First-principles data

Within a photovoltaic cell's simulation (drift-diffusion, with HSE06's gap and AMSET on r2SCAN's bands), chalcopyrite MgSiAs₂ (light: 450, lifetime: 1, gap: HSE06, bands: semilocal) is found to have a PCE under a 450 nm laser of 40.0 %, a V_oc under 450 nm laser irradiation of 1.31 V, a short-circuit responsivity under a 450 nm laser of 360 mA/W and a FF under 450 nm laser irradiation of 85 %.